cubic InAu2Pd [Fm-3m] / PBEsol / unit-cell volume: 274.3 Å³ / number of formula units Z: 4
cubic ZnCuYMg [F-43m] / HISS / unit-cell volume: 308.6 Å³ / number of atoms in the cell: 16
orthorhombic ThCaGe2 [Cmcm] / r2SCAN / unit-cell volume: 425.3 Å³ / number of formula units Z: 4
K3LiO2 [Pn-3m] / LDA / unit-cell volume (12 atoms): 212.9 Å³
cubic Ga4V [Im-3m] / r2SCAN / unit-cell volume (10 atoms): 189.9 Å³
tetragonal tungsten silicide / SevenNet-0 (machine-learned potential) / unit-cell volume (6 atoms): 82.21 Å³
tetragonal Cu2PdZn [P4/mmm] / SOGGA / unit-cell volume (Z = 1): 49.91 Å³
tetragonal GaAsO4 (gallium(III) arsenate) [I-4] / PBEsol / unit-cell volume: 195.5 Å³ / number of atoms in the cell: 12
Ru4Au5 [I4/mmm] / r2SCAN / unit-cell volume: 284.3 Å³ / number of atoms in the cell: 18 / volume per atom: 15.80 Å³
tetragonal Sn4CoNi [I422] / PET-OMat-S (machine-learned potential) / unit-cell volume: 226.8 Å³ / number of formula units Z: 2
tetragonal BiCaO2I [I4mm] / SOGGA11 / unit-cell volume: 215.5 Å³ / number of formula units Z: 2 / volume per atom: 21.55 Å³
body-centered cubic metallic silver / PBEsol / unit-cell volume: 33.51 Å³ / number of atoms in the cell: 2
cinnabar-type mercury(II) telluride / r2SCAN+rVV10 / unit-cell volume (Z = 3): 185.0 Å³
L12 trititanium aluminide [Pm-3m] / r2SCAN-L / unit-cell volume: 65.74 Å³ / number of atoms in the cell: 4 / volume per atom: 16.44 Å³
GdFeO3-type lanthanum titanium trioxide / r2SCAN / unit-cell volume: 246.3 Å³ / number of formula units Z: 4 / volume per atom: 12.31 Å³
orthorhombic Al5NPAs3 [Imm2] / HSE06 / unit-cell volume: 382.7 Å³ / number of atoms in the cell: 20
cubic TaS2 (tantalum disulphide) [Pa-3] / LDA / unit-cell volume (12 atoms): 212.4 Å³
tetragonal Cr4NaN4 [I4/m] / r2SCAN / unit-cell volume: 187.6 Å³ / number of formula units Z: 2
Hf12TeS3 [P1] / optPBE-vdW / unit-cell volume: 321.6 Å³ / number of formula units Z: 1
tetragonal ZnFr2F5 [P4/mmm] / r2SCAN+SOC / unit-cell volume: 181.0 Å³ / number of formula units Z: 1
tetragonal RhRb5TeO2 [P4/mmm] / BEEF-vdW / unit-cell volume (9 atoms): 325.7 Å³ / volume per atom: 36.19 Å³
orthorhombic Pt5Ti2Sc2U [Cmcm] / r2SCAN / unit-cell volume (40 atoms): 736.0 Å³
orthorhombic BaGeAsP [I212121] / SOGGA11 / unit-cell volume (Z = 4): 431.1 Å³
hexagonal W2Ta [P63/mmc] / HISS / unit-cell volume: 206.1 Å³ / number of formula units Z: 4 / volume per atom: 17.17 Å³
rhombohedral CdPbSeTe [R3m] / RPBE / unit-cell volume (hexagonal axes, Z = 3): 364.3 Å³
paraelectric caesium dihydrogen phosphate / PBEsol / unit-cell volume (16 atoms): 231.5 Å³
tetragonal La2N [P4/mmm] / r2SCAN / unit-cell volume (3 atoms): 72.63 Å³
monoclinic indium orthovanadate [C2/m] / PBEsol / unit-cell volume: 662.9 Å³ / number of atoms in the cell: 48
cubic trilithium bismuthide / r2SCAN / unit-cell volume (Z = 4): 298.4 Å³
Li2CP2 [I4/mmm] / LDA / unit-cell volume: 227.3 Å³ / number of formula units Z: 2
orthorhombic NiMgP [Pnma] / r2SCAN / unit-cell volume (12 atoms): 161.2 Å³
orthorhombic SbClF2 [Ama2] / r2SCAN / unit-cell volume: 349.8 Å³ / number of atoms in the cell: 16 / volume per atom: 21.86 Å³